Calculated properties

Within r2SCAN, rhombohedral Ti2AuC in R-3m is found to have a reflectance (450 nm) of 41 %, a reflectance (550 nm) of 44 %, a reflectance (633 nm) of 36 % and a reflectance (650 nm) of 41 %.
Within r2SCAN, cubic La3Pd20Ge6 in Fm-3m is found to have a reflectance (450 nm) of 46 %, a reflectance (550 nm) of 44 %, a reflectance (633 nm) of 51 % and a reflectance (650 nm) of 53 %.
Within r2SCAN, Mg3Au4Ga2 in C2/m is found to have a reflectance (450 nm) of 63 %, a reflectance (550 nm) of 61 %, a reflectance (633 nm) of 75 % and a reflectance (650 nm) of 76 %.
Within r2SCAN+rVV10, hexagonal BaAuAs in P6_3/mmc is found to have a reflectance (450 nm) of 40 %, a reflectance (550 nm) of 48 %, a reflectance (633 nm) of 42 % and a reflectance (650 nm) of 41 %.
tetragonal Sc2FeGeC in P4/mmm was studied in r2SCAN, where its reflectance (450 nm) equals 45 %, its reflectance (550 nm) equals 44 %, its reflectance (633 nm) equals 45 % and its reflectance (650 nm) equals 46 %.
rhombohedral YSc2MgPd4 in R-3m was studied in r2SCAN, where its reflectance (450 nm) equals 36 %, its reflectance (550 nm) equals 42 %, its reflectance (633 nm) equals 57 % and its reflectance (650 nm) equals 61 %.
Within r2SCAN, cubic NaZn13 in Fm-3c is found to have a reflectance (450 nm) of 72 %, a reflectance (550 nm) of 70 %, a reflectance (633 nm) of 72 % and a reflectance (650 nm) of 73 %.
Within r2SCAN, hexagonal Ta4ZnSiC2 in P-6m2 is found to have a reflectance (450 nm) of 48 %, a reflectance (550 nm) of 48 %, a reflectance (633 nm) of 51 % and a reflectance (650 nm) of 52 %.
Within r2SCAN, orthorhombic ErGa in Cmcm is found to have a reflectance (450 nm) of 38 %, a reflectance (550 nm) of 46 %, a reflectance (633 nm) of 47 % and a reflectance (650 nm) of 48 %.
Within r2SCAN+rVV10, triclinic CuBr3 in P-1 is found to have a reflectance (450 nm) of 34 %, a reflectance (550 nm) of 29 %, a reflectance (633 nm) of 34 % and a reflectance (650 nm) of 35 %.
orthorhombic Ho2AlSi2 in Immm was studied in r2SCAN, where its reflectance (450 nm) equals 49 %, its reflectance (550 nm) equals 50 %, its reflectance (633 nm) equals 51 % and its reflectance (650 nm) equals 51 %.
Within r2SCAN, orthorhombic YZnIn in Imm2 is found to have a reflectance (450 nm) of 45 %, a reflectance (550 nm) of 49 %, a reflectance (633 nm) of 51 % and a reflectance (650 nm) of 52 %.